First-principles data

Zr2WCo3 (space group R-3m) by r²SCAN + SOC => orbital contribution to the Co magnetic moment with spins oriented along the c axis 0.078 μB, orbital contribution to the Co magnetic moment with spins oriented along the a axis 0.074 μB
Ce2Fe17H3 (space group R-3m) by r²SCAN + SOC => orbital contribution to the Ce magnetic moment with spins oriented along the c axis -0.261 μB, orbital contribution to the Ce magnetic moment with spins oriented along the a axis -0.263 μB